formula & space group & functional & energy above hull [meV/atom] & cohesive energy [eV/atom] & states at Fermi level [per eV per atom] & unenhanced Sommerfeld coefficient [mJ/(mol K²)] & density [g/cm³] & formation energy with spin-orbit coupling [eV/atom] \\
\hline
CaNiAu & Imma & r²SCAN & 132 & 3.82 & 0.39 & 2.76 & 9.13 & -0.458 \\
Ga$_3$ZnPt$_2$ & Pmc2$_1$, orthorhombic & r²SCAN & 48 & 4.11 & 0.19 & 2.64 & 11.9 & -0.534 \\